First-principles data

Cm(H2PO2)3·H2O (P-1) / r2SCAN+rVV10 / closest H–O contact distance 0.98 Å / closest H–P contact distance 1.41 Å / closest P–O contact distance 1.51 Å / d_NN(Cm–O) 2.38 Å
Fr2Pt3Te4 (Fmmm) / r2SCAN+rVV10 / closest Pt–Te contact distance 2.63 Å / Fr–Fr nearest-neighbor distance 4.00 Å
LaIBr (Cmcm) / r2SCAN+rVV10 / closest La–Br contact distance 3.17 Å / closest La–I contact distance 3.34 Å
MgIrCu (Imma) / DFT-r2SCAN / Cu–Cu nearest-neighbor distance 2.42 Å / closest Ir–Cu contact distance 2.52 Å / closest Mg–Ir contact distance 2.90 Å